Within r2SCAN+rVV10, monoclinic MnSb₂S₄ is found to have a calculated density of 4.31 g/cm^3, a ΔE vs. competing phases of 2 meV per atom and an atomization energy per atom of 3.59 eV/atom. Experiment gives MnSb2S4 (Pnma) a density of 4.512 g/cm³ (single crystal, 295 K, X-ray density, single-crystal X-ray diffraction).

Within r2SCAN and r2SCAN+rVV10, BiSrLi in Pnma, orthorhombic is found to have a static k value of 17.7.

Within DFT-r2SCAN, AuPtLaSi₂ in P4/nmm, tetragonal is found to have a density of states at the Fermi level of 0.29 per eV per atom.

Within r2SCAN+rVV10, Tl₂KRb₃Cl₆ in C2/m, monoclinic is found to have an energy separation between the two highest valence bands of 0.00 eV.

Hole-type charge carriers in silver ditungstate in P1̄, triclinic was studied in HSE06+SOC, where its S (900 K, doping 1e+18 cm⁻³) equals 761 μV/K, its S (900 K, doping 1e+19 cm⁻³) equals 563 μV/K, its S (900 K, doping 1e+20 cm⁻³) equals 365 μV/K and its S (900 K, doping 1e+21 cm⁻³) equals 167 μV/K.

Interstitial H next to interstitial H in CuAu-I ordered InGaAs2 in P-4m2 (an ordered alloy) was studied in DFT-HSE06, where its magnetic moment (q = 0) equals 0 μ_B.

AlInZrV in P4mm, tetragonal was studied in DFT (LDA), where its DOS within ~0.2 eV of EF equals 0.736 states/eV per atom.

CuFeCo₁₀ in Cm, monoclinic was studied in PET-OMat-S (machine-learned potential) (remark: without LO-TO splitting), where its highest Γ-point phonon frequency equals 290 cm-1.

BiCd₂Ag₃O₆ in C2/m, monoclinic (-2% biaxial strain in the (010) plane) was studied in DFT-PBEsol, where its frequency of the lowest Γ-point optical mode (negative values denote imaginary frequencies) equals 30.17 cm-1.

Within DFT-r2SCAN, Pd₂RhMo in R3m, rhombohedral is found to have a partial DOS of Mo 4d states at EF per eV and Mo atom of 0.96, a partial DOS of Rh 4d states at EF per eV and Rh atom of 0.86 and a partial DOS of Pd 4d states at EF per eV and Pd atom of 0.67.

A (010)-oriented surface of In₂ZnGeN₄ in Pc, monoclinic was studied in DD-RSH-CAM, as a correction to r2SCAN, where its surface IP (DD-RSH-CAM) equals 5.97 eV and its surface EA (DD-RSH-CAM) equals 4.15 eV.

bromine monochloride in Cmcm, orthorhombic was studied in r2SCAN+SOC, where its spin splitting of the valence band equals 0.00 meV, its valence-band spin-splitting coefficient α equals 0.00 eV Å, its conduction-electron spin splitting equals 0.00 meV and its conduction-band spin-splitting coefficient α equals 0.00 eV Å.